Calculated properties

CoF$_2$ (Fm$\bar{3}$m, #225) by PBEsol, harmonic → largest imaginary phonon frequency from PBEsol (shown as negative, 0 if none) 0 1/cm, highest phonon frequency calculated with PBEsol 456 1/cm, PBEsol mean phonon frequency ⟨ω⟩ 263 1/cm, upper bound over lower bound of the lowest phononic bandgap from DFT-PBEsol (taken as 1 without a gap) 1, zero-point vibrational energy calculated with PBEsol 48.9 meV per atom, vibrational contribution to the entropy at T = 298 K from DFT-PBEsol 69.9 J/(mol K); vs measured: CoF2 (tetragonal, P42/mnm): standard entropy = 82 J/(mol K) (298 K)